Calculated properties

crystal, space group, method, remark, result
ordered In0.5Al0.5N, P3m1, LAK, -, volume of the unit cell 53.04 Å³; number of atoms in the cell 4
Pd4Au3, C2/m, r²SCAN, -, volume of the unit cell (14 atoms) 229.5 Å³
C16H12Se2, P21/c, HSE06+D3, -, volume of the unit cell (120 atoms) 1363 Å³
Tl2CdSnTe3Se, Cm, PBEsol, -, volume of the unit cell (Z = 2) 466.7 Å³; volume per atom 29.17 Å³
SnBiSbTe4, R3m, rVV10, -, volume of the unit cell (hexagonal axes) 730.1 Å³; number of atoms in the cell 21
ordered Ga0.5Al0.5N, P3m1, r²SCAN, -, volume of the unit cell 43.60 Å³; number of atoms in the cell 4
TaNb6Ru, I4/mmm, r²SCAN, -, volume of the unit cell 277.4 Å³; number of formula units Z 2; volume per atom 17.34 Å³
Be2ZnCd5S8, C2, MACE-MPA-0 (machine-learned potential), -, volume of the unit cell 696.0 Å³; number of formula units Z 2; volume per atom 21.75 Å³
Ga4SbAs3, P-43m, PBEsol, -, volume of the unit cell (8 atoms) 193.0 Å³; volume per atom 24.12 Å³
Ta4Ni4GeSi3, Pm, r²SCAN, -, volume of the unit cell 161.2 Å³; number of formula units Z 1
Ti4TaRu3Al2, P4mm, PET-MAD-S 1.6 (machine-learned potential), doubtful: it relaxed to a cell whose proportions differ from the given one's by over 8%, volume of the unit cell 151.7 Å³; number of formula units Z 1; volume per atom 15.17 Å³
In3P2As, Pmn21, LDA, -, volume of the unit cell 305.6 Å³; number of formula units Z 2
Hf4TlGaPbN2, P3m1, r²SCAN, -, volume of the unit cell (Z = 1) 158.0 Å³; volume per atom 17.56 Å³
LiIn2S3Br, R-3m, r2SCAN+rVV10, -, "volume of the unit cell (hexagonal axes, Z = 6) 954.7 Å³"
HfO2, P42/nmc, LDA, -, volume of the unit cell (Z = 2) 63.53 Å³
HBrO, Pnma, optB86b-vdW, -, volume of the unit cell 223.2 Å³; number of formula units Z 4
Zr5Bi, C2/m, r²SCAN, -, volume of the unit cell 280.8 Å³; number of atoms in the cell 12; volume per atom 23.40 Å³
Cd2Ni3Si, R-3m, r²SCAN, -, "volume of the unit cell (hexagonal axes, 18 atoms) 243.6 Å³"
L21 Ni2FeAl, -, AM05, -, volume of the unit cell (16 atoms) 181.5 Å³
Ti2SiN4, Cc, PET-OMat-S (machine-learned potential), doubtful: it relaxed to a cell whose proportions differ from the given one's by over 8%, volume of the unit cell 329.2 Å³; number of atoms in the cell 28
ordered AlTe0.5Se0.5, R3m, r2SCAN+rVV10, -, "volume of the unit cell (hexagonal axes, 12 atoms) 337.2 Å³; volume per atom 28.10 Å³"
Cu2ZnSiTe4, I-4, r2SCAN+rVV10, -, volume of the unit cell 418.7 Å³; number of atoms in the cell 16; volume per atom 26.17 Å³
Ga3Sn5, Pmmm, r²SCAN, -, volume of the unit cell (Z = 1) 191.6 Å³
Zr4Ni2N, Fd-3m, r²SCAN, -, volume of the unit cell (Z = 16) 1809 Å³